Simulation summary

crystal, space group, system, functional, remark, CBM effective mass [m₀]
CsSmMo2O8, P-3m1, -, r²SCAN, -, 1.50
CuTiTeO6, C2/c, -, r²SCAN, -, 4.10
FrAtCl2, "R-3m, #166", -, r2SCAN+rVV10, -, 0.88
half-Heusler PdTiGe, -, -, HSE, -, 0.90
In2CuPSe2, "I-4m2, #119", -, HSE, -, 0.08
B2Al4P3Sb3, "P-4m2, #115", -, mTASK, doubtful: the gap is so narrow that the bands may be inverted, 0.25
ZrAg2Ca2Se4S, "Cm, #8", -, MS0, -, 0.48
Sr2SiTe2S2, "P21/m, #11", -, r2SCAN+rVV10, -, 0.39
double perovskite CrSr2SbO6, "I4/m, #87", -, r2SCAN+U, -, 0.77
RbBrCl2, "R-3m, #166", "biaxial ε∥ = -2%, (0001) plane", GGA-PBEsol, -, 0.98
C12H16N2O2S, P-1, -, r2SCAN+rVV10, -, 5.60
Zn2BO3Cl, "R-3c, #167", -, r²SCAN, -, 0.49
IrTaSi, "F-43m, #216", -, BEEF-vdW, -, 0.27
Li4TeO5, "I4/m, #87", -, GGA-PBEsol, -, 0.68
V2CdCeO8, "I-4m2, #119", -, r²SCAN, -, 36.00
NbTlTeO6, "Ima2, #46", -, r²SCAN, -, 1.30